Computed values

We ran r²SCAN with HSE06's shift on Si:H glass (95 at.% Si and 5 at.% H, mass density 2.243 g cm⁻³) (remark: a learned potential made the glass; this method failed a lab check: refractive index) and found that its refractive index at 633 nm is 4.220.